compound  space group  functional  result
Ag2Ge3  P63/mmc  PET-OMAD-S (machine-learned potential)  unit cell volume (Z = 2) 193.8 Å³
Ga5NP4  R3m  HISS  unit cell volume (hexagonal axes, Z = 3) 544.3 Å³
SnSi3C2Ge2  P3m1  LDA  unit cell volume 263.6 Å³; number of formula units Z 2; volume per atom 16.48 Å³
α-titanium  -  PBE  unit cell volume (2 atoms) 34.70 Å³; volume per atom 17.35 Å³